Calculations on NiZr3O (space group Cmcm, orthorhombic) ((001)-plane biaxial strain: -2%) with PBEsol+DMFT yield a Sommerfeld coefficient of 8.105 mJ/(mol K²).
With r²SCAN+rVV10, we obtain for RuOI2 (space group Immm, orthorhombic) an E_above_hull of 52 meV atom⁻¹, a cohesive energy of 3.60 eV per atom, an electronic density of states at the Fermi level N(EF) of 0.11 per eV per atom, a band value of the electronic specific heat coefficient of 1.08 mJ/(mol K²), a ρ_calc of 6.30 g/cm³ and a formation energy per atom including spin-orbit coupling of -0.481 eV per atom.